We ran r²SCAN on Ca2Mg12Pd7 [P-6, no. 174] and found that its energy above hull is 34 meV/atom, its cohesive energy is 3.06 eV/atom, its states at Fermi level is 0.34 per eV per atom, its unenhanced Sommerfeld coefficient is 17.0 mJ/(mol K²) and its density is 4.46 g/cm³.

We ran r²SCAN on Sr3Pt2Ge4 [C2/m, no. 12] and found that its energy above hull is 75 meV/atom, its cohesive energy is 4.39 eV/atom, its states at Fermi level is 0.39 per eV per atom, its unenhanced Sommerfeld coefficient is 8.28 mJ/(mol K²), its density is 7.32 g/cm³ and its formation energy with spin-orbit coupling is -0.799 eV/atom.